1. SrCu4P2 in R-3m: r2SCAN meta-GGA ε_2^inter(0.5 eV) 5.1, ε_2^inter(0.75 eV) 2.0, ε_2^inter(1 eV) 3.7, ε_2^inter(1.25 eV) 5.9, ε_2^inter(1.5 eV) 16, ε_2^inter(2 eV) 15
2. NiB in P2_12_12_1: r2SCAN meta-GGA ε_2^inter(0.5 eV) 99, ε_2^inter(0.75 eV) 51, ε_2^inter(1 eV) 35, ε_2^inter(1.25 eV) 29, ε_2^inter(1.5 eV) 23, ε_2^inter(2 eV) 18
3. La3Ni2Rh2Si4 in Immm: r2SCAN meta-GGA ε_2^inter(3 eV) 12, ε_2^inter(5 eV) 8.3
4. VMoIrPt in Pmmm: r2SCAN meta-GGA ε_2^inter(0.5 eV) 43, ε_2^inter(0.75 eV) 36, ε_2^inter(1 eV) 35, ε_2^inter(1.25 eV) 38, ε_2^inter(1.5 eV) 39, ε_2^inter(2 eV) 42